Calculated properties

| Crystal | Symmetry | Functional | Remark | Net moment per formula unit [μB] |
|---|---|---|---|---|
| FeIrPd₂ | No. 225 | DFT (PBEsol) | another spin order may be lower | 3.38 |
| Ba2Pd3PtTl2In2 | P-4m2 | r2SCAN meta-GGA | - | 0.00 |